First-principles data

With r2SCAN, we obtain for Gd$_2$Ni$_2$Al [Immm] (remark: not an altermagnet) a spin polarisation of a current along its best direction of 0.00 %, a largest altermagnetic splitting of 0.00 eV and a mean altermagnetic splitting of 0.000 eV.
Calculations on FeAl [P2$_1$/m] with r2SCAN (remark: not an altermagnet) yield a spin polarisation of a current along its best direction of 0.00 %, a largest altermagnetic splitting of 0.00 eV and a mean altermagnetic splitting of 0.000 eV.
With r²SCAN+U, we obtain for gamma-Fe2SiO4 [Fd-3m] a spin polarisation of a current along its best direction of 0.00 %, a largest altermagnetic splitting of 0.00 eV, a mean altermagnetic splitting of 0.000 eV and a lead of the best altermagnetic order over the best other of -4.7 meV per magnetic atom.